Calculated properties

CaLuO(BO3) [Pnma], at T = 600 K; r2SCAN meta-GGA; median group velocity of heat-carrying phonons along the direction of lowest thermal conductivity 2.3 km/s; τ_median of heat carriers along the axis of smallest κ 3.5 ps
monoclinic HfO2(10-1)/orthorhombic AlInN2(110) [wurtzite (10-10)] heterostructure; r2SCAN+rVV10 with HSE06 band edges; barrier height for holes going from HfO2 to AlInN2 -1.28 eV; barrier height for electrons going from AlInN2 to HfO2 1.87 eV
Pm-3m AuZn(110) on Ia-3 Dy2O3(110); r2SCAN+rVV10 (remark: this method failed a lab check: work of separation); interfacial work of separation 1.30 J m-2
manganese zinc cobalt selenide MnZnCo2Se4 [P-42m]; r2SCAN meta-GGA (remark: doubtful: the cells may be in different spin or electronic states, so their differences needn't come from the stated change); calculated energy band gap 0.00 eV
intermetallic CrPd12Ga3 [P4/mmm]; r2SCAN meta-GGA; orbital-resolved DOS at EF for Cr 3d (eV⁻¹ per Cr atom) 1.03; orbital-resolved DOS at EF for Pd 4d (eV⁻¹ per Pd atom) 0.81; orbital-resolved DOS at EF for Ga 4s (eV⁻¹ per Ga atom) 0.15; orbital-resolved DOS at EF for Ga 4p (eV⁻¹ per Ga atom) 0.13
ZnNiP2O7 [P-1], at T = 300 K; r2SCAN+U; lattice thermal conductivity (κl) along [100] 4.8 W/mK; lattice thermal conductivity κl in the b direction 4.3 W/mK; lattice thermal conductivity along the c axis 3.1 W/mK
strontium cadmium antimonide Sr11Cd6Sb12 [C2/m]; r2SCAN+rVV10; compression modulus 39 GPa
MgCd3S3Se [P3m1], (0001) plane strained biaxially by -1.2%; GGA-PBEsol; average volume per atom 24.7 Å3/atom
Al2GeO4F2 [Pnma], Cl on O's site, site 4c at 0.03 0.25 0.28, in the growth that favours it most; r2SCAN with HSE06 band edges; E_form at the VBM (q = +1) -0.90 eV; E_form at the VBM (q = 0) 3.73 eV; E_form at the VBM (q = -1) 8.86 eV
lanthanum nickel silicide LaNiSi3 [I4mm]; r2SCAN meta-GGA (remark: metallic, and in good metals electrons carry most of the heat); B/G ratio 1.57; longitudinal wave speed cL 6.19 km/s; shear wave velocity 3.63 km/s; Debye velocity 4.03 km/s; Debye temp. 467 K; minimum lattice thermal conductivity 1.1 W/mK
CaNb2O6 [Pnma]; r2SCAN meta-GGA; ρ_calc 4.78 g/cm^3; energy above the convex hull of competing phases -31 meV atom⁻¹; atomisation energy per atom 6.66 eV per atom [observed: CaNb2O6 (fersmite, Pbcn): density = 4.79 g/cm³ (natural mineral, about 6 wt% rare-earth oxides and 2 wt% TiO2)]
FePd2Cu [P4/mmm]; optPBE-vdW; enthalpy of formation -0.09 eV per atom